Formula & Symmetry & System & Theory & Remark & Electron effective mass [m₀] \\
\hline
ordered AlP0.6As0.2Sb0.2 & R3m & - & DFT-r2SCAN & - & 0.34 \\
CH4N2S & P21/c & at 8 GPa & HSE06+D3 & doubtful: two programs disagree under rVV10 & 0.95 \\
MgSiPAs & I212121 & - & DFT (LDA) & - & 0.34 \\
ordered W0.25Mo0.75S0.5Te1.5 & Imm2 & (010) biaxial strain, ε∥ = +1.5%, ε⊥ = 0 & rev-vdW-DF2 & - & 0.64 \\